Calculated properties

| crystal | space group | method | remark | result |
|---|---|---|---|---|
| monoclinic Sc$_6$IrZn$_3$ | P2$_1$/m, no. 11 | r2SCAN | - | E$_{hull}$ 56 meV/atom; crystal binding energy relative to isolated atoms 4.04 eV per atom; DOS at the Fermi level 0.60 per eV per atom; band value of the electronic specific heat coefficient 14.2 mJ/(mol K²); calculated density 5.69 g cm⁻³; E$_{form}$ (SOC) -0.468 eV per atom |
| triclinic AgNiBr$_6$ | P$\bar{1}$, no. 2 | r²SCAN+U+rVV10 | - | E$_{hull}$ 145 meV/atom; DOS at the Fermi level 0.17 per eV per atom; band value of the electronic specific heat coefficient 3.20 mJ/(mol K²); calculated density 4.81 g cm⁻³ |
| monoclinic Ba$_2$CuSb$_2$ | C2/m, no. 12 | r²SCAN+rVV10 | - | E$_{hull}$ 30 meV/atom; crystal binding energy relative to isolated atoms 3.80 eV per atom; DOS at the Fermi level 0.05 per eV per atom; band value of the electronic specific heat coefficient 0.65 mJ/(mol K²); calculated density 5.88 g cm⁻³; E$_{form}$ (SOC) -0.962 eV per atom |
| rhombohedral SrPt$_3$Al$_9$ | R32, no. 155 | r2SCAN | - | E$_{hull}$ 0.0 meV/atom; crystal binding energy relative to isolated atoms 4.73 eV per atom; DOS at the Fermi level 0.22 per eV per atom; band value of the electronic specific heat coefficient 6.8 mJ/(mol K²); calculated density 6.47 g cm⁻³; E$_{form}$ (SOC) -0.790 eV per atom |
| glassy AsS (atomic ratio As:S = 16:84) | - | r²SCAN+rVV10 | a learned potential made the glass | phonon entropy at 300 K 4.01 k_B per atom; energy of zero-point motion 41.1 meV/atom |
| orthorhombic Ca$_7$Sn$_3$N$_2$ | Cmmm, no. 65 | r2SCAN | - | E$_{hull}$ 0.0 meV/atom; crystal binding energy relative to isolated atoms 3.78 eV per atom; DOS at the Fermi level 0.08 per eV per atom; band value of the electronic specific heat coefficient 2.2 mJ/(mol K²); calculated density 3.83 g cm⁻³; E$_{form}$ (SOC) -0.953 eV per atom |
| orthorhombic BaNiGa$_2$ | Cmcm, no. 63 | r2SCAN | - | E$_{hull}$ 16 meV/atom; crystal binding energy relative to isolated atoms 3.56 eV per atom; DOS at the Fermi level 0.56 per eV per atom; band value of the electronic specific heat coefficient 5.28 mJ/(mol K²); calculated density 6.35 g cm⁻³ |
| Er4AgAl12 | Im-3m | ab initio molecular dynamics (r²SCAN, at a learned potential's melting point) | - | latent heat of fusion (AIMD) 359 kJ/mol; ΔV$_{fus}$/V$_{solid}$ 7.3 %; mean atomic volume of the crystal at the computed melting point from first-principles molecular dynamics 20.10 A^3/atom; AIMD liquid density at the calculated melting point 4.98 g cm⁻³; AIMD density of states at the Fermi level of the liquid at the calculated melting point 0.48 per eV and atom |